Simulation summary

r²SCAN+rVV10 gives Ra₂CdO₂Cl₂ in No. 12 an O quadrupolar coupling constant C_Q (absolute value) of 5.20 MHz, a position of the highest-frequency peak in the oxygen NQR spectrum of 1.56 MHz, a V_zz at the Cl nucleus of 0.95 ×10²¹ V/m², an asymmetry parameter of the electric field gradient at Cl of 0.73, a Cl quadrupolar coupling constant C_Q (absolute value) of 1.87 MHz and a position of the highest-frequency peak in the chlorine NQR spectrum of 1.02 MHz.
r2SCAN predicts that Yb₂NiOs₃ in No. 166 has a nearest-neighbour Os–Os distance of 2.59 Å, a nearest-neighbour bond length d(Ni–Os) of 2.64 Å and a nearest-neighbour bond length d(Yb–Ni) of 3.04 Å.
r2SCAN gives La₅Co₂Ag in No. 140 an orbital-resolved DOS at E_F for La 5d (eV⁻¹ per La atom) of 0.68, an orbital-resolved DOS at E_F for La 4f (eV⁻¹ per La atom) of 0.075, an orbital-resolved DOS at E_F for Co 3d (eV⁻¹ per Co atom) of 0.39 and an orbital-resolved DOS at E_F for Ag 4d (eV⁻¹ per Ag atom) of 0.021.
r2SCAN predicts that Sr2Ir2Zn in Immm has a (ρλ)_max (worst transport axis) of 45.9 ×10⁻¹⁶ Ω m² and a spin polarisation of the current of -14 %.